With HSE06 with spin–orbit coupling, we obtain for n-type carriers in K₂PbBe₂F₈ (#166) a Seebeck coefficient at 900 K and a carrier concentration of 1e+18 cm⁻³ of -785 μV K⁻¹, a Seebeck coefficient at 900 K and a carrier concentration of 1e+19 cm⁻³ of -587 μV K⁻¹, a Seebeck coefficient at 900 K and a carrier concentration of 1e+20 cm⁻³ of -388 μV K⁻¹ and a Seebeck coefficient at 900 K and a carrier concentration of 1e+21 cm⁻³ of -184 μV K⁻¹.
With DFT (r2SCAN), we obtain for Y2VZnN (P4/mmm) an interband part of Im ε(ω) at a photon energy of 0.5 eV of 15, an interband part of Im ε(ω) at a photon energy of 0.75 eV of 23, an interband part of Im ε(ω) at a photon energy of 1 eV of 21, an interband part of Im ε(ω) at a photon energy of 1.25 eV of 21, an interband part of Im ε(ω) at a photon energy of 1.5 eV of 23 and an interband part of Im ε(ω) at a photon energy of 2 eV of 20.
With DFT (r2SCAN), we obtain for Ag₃SeF₂ (#71) a CIE 1976 lightness of 61, a CIELAB a* of 1, a CIELAB b* (+ yellow, − blue) of 10 and a C* value in CIELAB color space of 10.
With r²SCAN+rVV10, we obtain for Sr₄InSnN₂ (#38) a bare intraband plasma frequency ħω_p of 2.87 eV, a smallest eigenvalue of the unscreened plasma frequency tensor of 0.36 eV, a lowest volume plasmon energy Ep of 7.47 eV, a solar absorptance at zero transmittance of 54 %, a VLT (10 nm film) of 41 % and a spectral width of the hyperbolic regime of 1.56 eV.
With DFT-PBEsol, we obtain for the Sn_In defect (next to 1 N) in In₃AlN₂As₂ (#8) (1 of 12 replaced) a density of states N(E) averaged over approximately EF ± 0.4 eV of 0.168 states/eV per atom.
Calculations on La₂Rh₃AgAs₄ (#115) with DFT (r2SCAN) yield a number of electrons in occupied 5d states per La atom of 2.2, a normalized first moment of the occupied La 5d projected density of states about EF of -2.75 eV, a number of electrons in occupied 4f states per La atom of 0.2, a normalized first moment of the occupied La 4f projected density of states about EF of -1.82 eV, a number of electrons in occupied 4d states per Rh atom of 8.3 and a normalized first moment of the occupied Rh 4d projected density of states about EF of -2.71 eV.
Calculations on BaBiO(AsO4) (P-1) with DFT (r2SCAN) yield a shear modulus of 23.5 GPa, an elastic modulus of 58.1 GPa, a Poisson ratio of 0.24, a density of 6.02 g/cm^3, a bulk modulus B of 34.0 GPa and an AU of 2.5.
With isotropic Eliashberg theory in r²SCAN, we obtain for ZrTi₂Ga₄ (#139) a Tc (iso. Eliashberg, r2SCAN, incl. any SOC correction) of 0.6 K.
With r²SCAN with HSE06 band edges, we obtain for the Zr_La defect in La₃Ga₅SnO₁₄ (#150) (remark: By its imaginary polar vibration the perfect crystal would distort at 0 K, and these numbers are for the undistorted form) a (2+/+) defect level above the top of the valence band of 0.85 eV, a (2+/+) defect level below the bottom of the conduction band of 4.33 eV, a (+/−) defect level above the top of the valence band of 4.26 eV and a (+/−) defect level below the bottom of the conduction band of 0.92 eV.
With TPSSh, we obtain for Mg₃BeCd₂Se₆ (#1) (remark: doubtful: it includes the strain energy of another functional's geometry) a mixing enthalpy with respect to Cc Be₂CdSe₃ and Cc Mg₂CdSe₃ of 13.94 meV per atom.
With r²SCAN with spin–orbit coupling, we obtain for n-type carriers in Ba₃Ge₂B₆O₁₆ (#2) a Seebeck coefficient at 900 K and a carrier concentration of 1e+18 cm⁻³ of -583 μV K⁻¹, a Seebeck coefficient at 900 K and a carrier concentration of 1e+19 cm⁻³ of -386 μV K⁻¹, a Seebeck coefficient at 900 K and a carrier concentration of 1e+20 cm⁻³ of -197 μV K⁻¹ and a Seebeck coefficient at 900 K and a carrier concentration of 1e+21 cm⁻³ of -52 μV K⁻¹.
With DFT (r2SCAN), we obtain for RbK₃Cd₂Pb₂ (#6) a distance to the convex hull of 3 meV per atom, an atomization energy per atom of 1.65 eV/atom, a density of 4.38 g/cm^3 and a SOC-corrected formation energy of -0.286 eV/atom.